{"formula": "Ag3InGa9", "sg": "C2/m", "xc": "r²SCAN", "plasma frequency [eV]": 6.10, "rms Fermi velocity [×10⁵ m/s]": 8.86, "resistivity times mean free path [×10⁻¹⁶ Ω m²]": 12.6, "lowest plasma frequency [eV]": 5.57, "highest plasma frequency [eV]": 6.63, "resistivity times mean free path along best axis [×10⁻¹⁶ Ω m²]": 11.0}
{"formula": "NbVCo2", "sg": "P4/mmm", "xc": "r²SCAN", "plasma frequency [eV]": 3.93, "rms Fermi velocity [×10⁵ m/s]": 4.19, "resistivity times mean free path [×10⁻¹⁶ Ω m²]": 14.4, "lowest plasma frequency [eV]": 3.92, "highest plasma frequency [eV]": 3.94, "resistivity times mean free path along best axis [×10⁻¹⁶ Ω m²]": 14.2}
{"formula": "MgAu8In2", "sg": "Immm", "xc": "r²SCAN", "plasma frequency [eV]": 6.57, "rms Fermi velocity [×10⁵ m/s]": 9.97, "resistivity times mean free path [×10⁻¹⁶ Ω m²]": 11.9, "lowest plasma frequency [eV]": 5.97, "highest plasma frequency [eV]": 7.05, "resistivity times mean free path along best axis [×10⁻¹⁶ Ω m²]": 11.0}
{"formula": "Ca5Mg3", "sg": "P4/mmm", "xc": "r²SCAN", "plasma frequency [eV]": 4.64, "rms Fermi velocity [×10⁵ m/s]": 5.57, "resistivity times mean free path [×10⁻¹⁶ Ω m²]": 13.8, "lowest plasma frequency [eV]": 4.56, "highest plasma frequency [eV]": 4.68, "resistivity times mean free path along best axis [×10⁻¹⁶ Ω m²]": 13.7}